DFT results

## SnCdCu2Te2S2 (#42)
vdW-DF2 results
energy of formation: -0.4 eV per atom

## lanthanum monotelluride (LaTe) (#194)
r2SCAN+rVV10 results
interband ε2 (3 eV): 4.9
interband ε2 (5 eV): 8.8

## Y-Ir-Ni-Al compound Y2Ir3NiAl4 (#115), neutral Ni self-interstitial, 30 atoms per supercell, pure elements as reference
DFT (r2SCAN) results
defect formation energy: 1.1 eV

## Hf0.857Mo0.143S2 (#164), randomly substituted solid solution
r2SCAN+rVV10 results
mean sizes of spin moments in atomic spheres (Mo): 0.82 μB

## La-Ir-Ni-Pb compound La3IrNi2Pb3 (#189)
PBEsol+DMFT results
largest lasting moment of a d shell in the paramagnet: 0.053 μB
largest instantaneous moment of a d shell: 1.000 μB
mass enhancement of the quasiparticles: 1.113

## ZrSe2 monolayer contacted by Pd(100)
r2SCAN+rVV10 with HSE06 band edges results
remark: this method failed a lab check: a barrier's change between two contacts, against spectra
electron barrier: 0.42 eV
hole barrier: 0.623 eV

## tetradymite (Bi14Te13S8) (#148)
r2SCAN+rVV10 results
mean Bader basin volume (Bi): 25.2 Å³
mean Bader basin volume (Te): 40.8 Å³
mean Bader basin volume (S): 28.7 Å³

## Yb-Pt-Zn compound YbPtZn (#62)
DFT (r2SCAN) results
elastic constant (C44): 51.4 GPa
elastic constant (C55): 30.8 GPa
elastic constant (C66): 33.7 GPa

## ruthenium boride Ru7B3 (#186), T = 600 K
DFT (r2SCAN) results
cubic forces at classical thermal displacements percent of harmonic: 24
four phonon percent of heat carrying phonons scattering: 9
tunnelling percent of conductivity: 20

## α-quartz silica, interstitial H atom paired with an interstitial H atom
hybrid DFT (HSE06) results
net spin moment (charge 0): 0 μB

## cesium lutetium manganese sulfide CsLuMnS3 (#63)
r2SCAN+rVV10 results
largest spin moment within a sphere: 3.97 μB

## In6AsP2Sb3 (C2/m)
DFT (r2SCAN) results
lowest optical phonon at the zone centre (negative if imaginary): 50.45 cm⁻¹

## ordered Sr0.5Ca0.5Pd2Ge (#187)
DFT (r2SCAN) results
elastic constant (C11): 146 GPa
elastic constant (C12): 79.5 GPa
elastic constant (C13): 32.8 GPa
elastic constant (C33): 79.3 GPa
elastic constant (C44): 20.4 GPa

## strontium aluminate (SrAl2O4) (#62), at p = 2.5 GPa
DFT (PBEsol) results
lowest optical phonon at the zone centre (negative if imaginary): 105.7 cm⁻¹
mean electronic relative permittivity: 3.685
long-wavelength refractive index (mean over directions): 1.919
measured: SrAl2O4 (P21) at ambient pressure: refractive index 1.649 (at 589 nm, least principal value)

## NaPrS2 (R-3m)
DFT (r2SCAN) results
electron density of states mass: 1.3 m_e
effective density of conduction states at 300 K: 3.9e+19 per cm³
distance to the next conduction band: 2.54 eV
hole mass: 1.5 m_e
hole density of states mass: 4.1 m_e
effective density of valence states at 300 K: 2.1e+20 per cm³

## TaFeB (P-62m)
a learned potential, on a structure that the potential relaxed and DFT didn't results
volume by a learned potential, on a structure that it relaxed and DFT didn't: 10.86 Å³ per atom
formation energy by a learned potential, on a structure that it relaxed and DFT didn't: -0.572 eV per atom
energy above rivals by a learned potential, on a structure that it relaxed and DFT didn't: 7 meV per atom